When Se on the S site (Se_S) in Zn5SeS4 (space group I-4m2) (4f position, fractional coordinates 0, 0.5, 0.65, optimal growth conditions for forming this defect) is calculated with r2SCAN with HSE06 band edges, the formation energy with Fermi level at valence band top (charge +2) is 1.05 eV and the formation energy with Fermi level at valence band top (charge 0) is 0.06 eV. We ran r2SCAN on La2Au3Ge (space group Fmmm) and found that its states at Fermi level with spin-orbit coupling is 0.57 per eV per atom. We ran HSE06 on NaLa2BiSeS (space group P-3m1) and found that its calculated band gap is 0.61 eV. We ran r2SCAN on the (100) Cs2CuF6 surface (space group I4/mmm) (terminated by 2 F over Cs2CuF2, from the bulk band edges) and found that its surface electron affinity is 7.54 eV. When Ca2PtP (space group Amm2) is calculated with SevenNet-l3i5 (machine-learned potential) (remark: without LO-TO splitting), the highest zone-center phonon frequency is 253 cm-1. We ran SevenNet-0 (machine-learned potential) on WPt6Zn (space group P4/mmm) and found that its elastic constant C44 is 69.32 GPa, its Poisson's ratio (Hill average) is 0.391, its longitudinal speed of sound in a polycrystal is 3.841 km/s, its transverse speed of sound in a polycrystal is 1.625 km/s and its elastic Debye temperature is 219.1 K. We ran r2SCAN on TaIr5Al4 (space group P4/mmm) and found that its mean Bader charge (Ta) is 1.38 e, its mean Bader charge (Ir) is -2.11 e and its mean Bader charge (Al) is 2.29 e. We ran r2SCAN on CdZn4O5 (space group I-4m2) and found that its highest mode slope is 5.0 cm-1/GPa, its highest mode Gruneisen parameter is 1.30, its least Gruneisen parameter of modes from 50 cm-1 is -3.4 and its bulk modulus is 140 GPa. When Na on the Ca site (Na_Ca) in NaCaSiO3(OH) (space group P21) (in the growth environment that most promotes this defect) is calculated with r2SCAN with HSE06 band edges (remark: further charges may be stable), the formation energy with Fermi level at valence band top (charge 0) is 1.24 eV and the formation energy with Fermi level at valence band top (charge -1) is 3.04 eV. We ran r2SCAN+rVV10 on ML tungsten disulfide in contact with vanadium (100) (remark: the sheet didn't stay whole) and found that its unrelaxed work of separation is 2.782 J/m², its spacing is 1.949 Å, its work function of the contact is 3.935 eV and its change of vacuum level on adding the sheet is 0.676 eV. When PtInGe (space group P4/nmm) is calculated with r2SCAN, with independent particles, the film's extinction coefficient k at 193 nm is 2.15 and the film's refractive index n at 193 nm is 1.62. Experimentally, MnCr2Se2S2 (spinel, Fd-3m) has a saturation moment per atom of 0.369 μB (1.5 K, extrapolated to zero field, magnetization). We ran r2SCAN + SOC on MnCr2Se2S2 (space group F-43m) and found that its spin magnetisation is 0.50 T. We ran r2SCAN on the (10-10) surface of Sc2Ti3Sn3 (space group P63/mcm) and found that its work function is 3.70 eV. When A15 Mo3Ir is calculated with r2SCAN, the bulk modulus is 299 GPa. We ran r2SCAN+rVV10 on Er6CoBr10 (space group P-1) (at T = 300 K) and found that its frequency below which heat is carried in 100 nm grains (50%) is 27 cm-1 and its frequency below which heat is carried in 100 nm grains (90%) is 77 cm-1. When tolbachite (cupric chloride) is calculated with r2SCAN+rVV10, the hole mass (at 30° from the normal to the bc plane) is 2.5 m_e, the hole mass (along b) is 2.9 m_e and the hole mass (at 30° from c) is 30 m_e. When PrNdO2(CN2) (space group P3m1) is calculated with r2SCAN shifted to the HSE06 gap, the refractive index at long wavelengths is 1.97, the electronic permittivity is 3.87, the refractive index at 589 nm is 2.01, the birefringence at long wavelengths is 0.294, the birefringence at 589 nm is 0.323 and the Abbe number is 34. When RbPdF3 (space group Pm-3m) is calculated with r2SCAN, the net magnetic moment is 0.00 μB/atom. When orthorhombic zinc orthostannate (010) [spinel (110)] on a cubic cesium lead fluoride (110) substrate is calculated with r2SCAN+rVV10 with HSE06 band edges, the valence offset (film less substrate) is -1.80 eV and the conduction offset (film less substrate) is -1.75 eV. When NaCN (space group Cc) (at 0.5 GPa) is calculated with PBEsol, the mean electron effective mass is 0.92 m_e. When Mn2IrAl (space group F-43m) is calculated with r2SCAN, the states at Fermi level with spin-orbit coupling is 0.59 per eV per atom and the cohesive energy with spin-orbit coupling is 4.64 eV/atom. When YPdGe2 (space group Immm) is calculated with r2SCAN, the resistivity times mean free path along worst axis is 39.5 ×10⁻¹⁶ Ω m². We ran r2SCAN on a random alloy of Mn3.75V1.25SiB2 (space group I4/mcm) and found that its mixing energy is 10.2 meV/atom, its interaction parameter is 0.087 eV per shared site, its net spin moment is 0.89 μB/atom, its density is 6.37 g/cm³ and its volume above Vegard's law is 0.4 %. When RuBr4F6 (space group P21/c) is calculated with r2SCAN+rVV10, the energy above hull is 0.0 meV/atom, the cohesive energy is 2.86 eV/atom and the density is 4.18 g/cm³.